UCl3·6H2O in P2/c / r2SCAN+rVV10 shifted to the HSE06 gap / long-wavelength index of refraction 1.61 / high-frequency dielectric constant 2.61 / 589 nm refractive index 1.64 / birefringence Δn at long wavelengths 0.024 / optical anisotropy Δn (589 nm) 0.034 / constringence 29
ZrGeSi in Cmcm, (001)-oriented surface / r2SCAN meta-GGA / electron work function 4.25 eV
InGa3TeSe3 in P3m1, Cl substituting for Se (site 2 of 3), 1 in 12 / r2SCAN+rVV10 (remark: doubtful: the moment doesn't fit the electron count, so bands are partly filled on this k-mesh) / net spin magnetic moment per cell 0.556 Bohr magnetons / maximum atom-resolved spin moment 0.056 Bohr magnetons
Li<sub>2</sub>WO<sub>4</sub>·H<sub>2</sub>O in Cc / r2SCAN meta-GGA / modulus of rigidity 15 GPa / E 40 GPa
AgCuAl<sub>2</sub>Se<sub>4</sub> in I-42m, gap: HSE06, wavelength: 1310, height: 262 / an index that was given by hand (remark: with an index that was given by hand) / minimum pitch between two waveguides at 1310 nm 1343 nm / largest principal refractive index at 1310 nm 2.57
PtGe on GaP(001) / r2SCAN meta-GGA / energy per unit interface area 0.867 J/m^2
ferroelectric LiNbO<sub>3</sub> in R3c / r2SCAN meta-GGA / ordinary refractive index 2.233 / n<sub>c</sub> 2.175; vs expt.: refractive index 2.31 (single crystal, at 577 nm, in the basal plane), refractive index 2.2 (trigonal, single crystal, at 633 nm, along c)
H<sub>2</sub>ZnF<sub>4</sub> in C2/m / r2SCAN-L / electron effective mass 0.54 m₀
elpasolite Cs2NaYF6 in Fm-3m / r2SCAN shifted to the HSE06 gap / long-wavelength index of refraction 1.50 / high-frequency dielectric constant 2.25 / 589 nm refractive index 1.51 / constringence 88 / photon energy at which the direct absorption coefficient reaches 1 μm⁻¹ 9.36 eV / calculated optical absorption onset relative to E<sub>g</sub> 0.05 eV
Bi4As2S3 in P-3m1 / r2SCAN+rVV10 / modulus of rigidity 28.2 GPa / E 69.5 GPa / Poisson ratio (ν) 0.24 / theoretical density 7.57 g/cm³ / bulk modulus of elasticity 40.1 GPa / universal anisotropy index A^U 1.5
NiPt<sub>2</sub>O<sub>2</sub>(AsO<sub>4</sub>) in C2/c / r2SCAN+U / N_3d(E<sub>F</sub>) of Ni in states/(eV·Ni atom) 0.023 / N_5d(E<sub>F</sub>) of Pt in states/(eV·Pt atom) 0.18 / N_4s(E<sub>F</sub>) of As in states/(eV·As atom) 0.065 / N_4p(E<sub>F</sub>) of As in states/(eV·As atom) 0.044 / N_2p(E<sub>F</sub>) of O in states/(eV·O atom) 0.099
Zn2CrAl3O8 in R-3m / DFT (PBEsol) / maximum atom-resolved spin moment 2.518 Bohr magnetons